| Crystal | Space group | Functional | Remark | Result |
|---|---|---|---|---|
| Pt3Se4Te2 | P-3m1 | LDA | doubtful: it relaxed to a cell whose proportions differ from the given one's by over 8% | volume of the conventional unit cell (Z = 1) 187.6 Å³; volume per atom 20.85 Å³ |
| KNbSiO5 | P41 | r2SCAN | - | volume of the conventional unit cell 479.7 Å³; number of formula units Z 4; volume per atom 14.99 Å³ |
| ordered Mg0.25Zn0.75O | R-3m | rigid-ion Morse (force field) | - | volume of the conventional unit cell (hexagonal axes) 220.0 Å³; number of atoms in the cell 24; volume per atom 9.168 Å³ |
| ordered WAl0.5In0.5O4 | C2/c | r2SCAN | - | volume of the conventional unit cell (48 atoms) 533.3 Å³ |